Calculated properties

BaSr2F7 (C2/m)
functional: r2SCAN
cell volume V: 353.2 Å³
number of formula units Z: 2
volume per atom: 17.66 Å³

TlBiMnF6 (P-31c)
functional: r²SCAN+U
volume of the conventional unit cell (Z = 2): 348.3 Å³
volume per atom: 19.35 Å³

Ru2Ni2SiGe (P3m1)
functional: PET-OMat-S (machine-learned potential)
cell volume: 75.02 Å³
number of formula units Z: 1

indium phosphide (InP)
functional: PBE
unit cell volume (Z = 4): 210.3 Å³

AlICl4 (C2/c)
functional: r2SCAN
unit cell volume: 706.1 Å³
number of atoms in the cell: 24
volume per atom: 29.42 Å³

NiPtBr6 (R-3)
functional: r²SCANh
remark: not the ground state
volume of the conventional unit cell (hexagonal axes, Z = 3): 596.6 Å³

C6H6N10O8 (P-1)
functional: r²SCAN+rVV10
volume of the conventional unit cell (60 atoms): 581.4 Å³
volume per atom: 9.690 Å³

NaLi2LaP2 (P-3m1)
functional: PBEsol
cell volume V: 111.9 Å³
number of formula units Z: 1

LaAu4 (I4/mmm)
functional: mBEEF
unit cell volume (Z = 2): 212.3 Å³

Sr2Ca2Bi2S (I4/mmm)
functional: PBEsol
conventional cell volume (14 atoms): 460.5 Å³

colquiriite-type LiCaGaF6
functional: r²SCAN+rVV10
unit cell volume (Z = 2): 214.0 Å³

La3MnPt8 (R3m)
functional: r2SCAN
cell volume V (hexagonal axes): 696.2 Å³
number of atoms in the cell: 36

indium(I) selenide (In2Se) (P-3m1)
functional: SevenNet-0 (machine-learned potential)
volume of the unit cell (3 atoms): 84.56 Å³

rock-salt potassium fluoride
functional: MACE-MPA-0 (machine-learned potential)
conventional cell volume (8 atoms): 159.5 Å³

Fe3Al2Ge (P6_3/mmc)
functional: PBEsol
conventional cell volume: 149.6 Å³
number of atoms in the cell: 12

Sr2SnO (Cmcm)
functional: HSEsol
unit cell volume (16 atoms): 408.2 Å³